Calculated properties

## monoclinic BaF6Ge2 (C2/c, no. 15), mobile holes (h⁺)
HSE06 + SOC results
Seebeck coefficient (1e+18 cm⁻³ doping, 300 K): 613 uV/K
Seebeck coefficient (1e+19 cm⁻³ doping, 300 K): 415 uV/K
Seebeck coefficient (1e+20 cm⁻³ doping, 300 K): 223 uV/K
Seebeck coefficient (1e+21 cm⁻³ doping, 300 K): 67 uV/K

## monoclinic As2O6Rh (C2/m, no. 12)
r2SCAN results
slope of ln(magnetic moment) vs. ln(volume): 0.27
inverse volume compressibility: 160 GPa

## monoclinic SbSe2 (C2/m, no. 12)
HSE06 results
calculated minimum direct energy gap: 1.29 eV
calculated E_g (with SOC): 1.14 eV

## orthorhombic pentacopper silicide (Cu5Si) (Cmmm, no. 65)
HSE06 results
lowest optical phonon frequency at Γ (imaginary shown as negative): 125.0 cm^-1

## cubic Cd3F12K4Na (Im-3m, no. 229)
r2SCAN results
net spin moment: 0.05 Bohr magnetons per atom

## orthorhombic Co2HfZnZr (Imm2, no. 44), +2.25% uniaxial deformation along [010]
PBEsol results
cell volume per atom: 15.2 A^3/atom

## Ca2CrN2 (C2/m)
r2SCAN results
ratio of bulk modulus to shear modulus: 1.75
speed of longitudinal sound waves: 6.72 km/s
transverse sound velocity: 3.83 km/s
average acoustic velocity: 4.26 km/s
characteristic Debye temperature Θ: 508 K
minimum lattice contribution to the thermal conductivity: 1.3 W/m·K

## PdAm(IO3)4 (P1)
r2SCAN results
cell volume per atom: 16.2 A^3/atom

## a-SnO2–In2O3–ZnO (64.2 mol% SnO2, 21.2 mol% In2O3, 14.5 mol% ZnO)
r²SCAN+rVV10 results
remark: a learned potential made the glass
electronic contribution to the dielectric constant: 4.41
ε(0): 15.3

## tetragonal In3Sn (I4/mmm, no. 139)
HSE06 results
remark: doubtful: it relaxed to a cell whose proportions differ from the given one's by over 8%
lowest optical phonon frequency at Γ (imaginary shown as negative): 56.52 cm^-1

## AuCu5 (Cmmm), (100) surface, 9.2 Å film
WC results
calculated VBM–CBM gap: 0.00 eV

## zinc-blende GaAs (F-43m), P on Ga's site
r²SCAN with HSE06 band edges results
emission linewidth at 300 K for hole capture by the 0 charge state: 0.25 eV